Compound  Symmetry  Theory  Result
Bi2In4S9  P-3c1  r2SCAN+SOC  spin-splitting energy ΔE (VB) 0.00 meV; valence-band spin-splitting constant 0.00 eV Å; energy separation of the spin-split conduction bands 0.00 meV; spin-splitting strength α in the conduction band 0.00 eV Å
hexagonal GaPtNiY  P63mc  r²SCAN  4s-projected electron count per Ga site in the occupied bands 1.2; occupied Ga 4s band centre relative to E_F -7.17 eV; 4p-projected electron count per Ga site in the occupied bands 2.4; occupied Ga 4p band centre relative to E_F -3.34 eV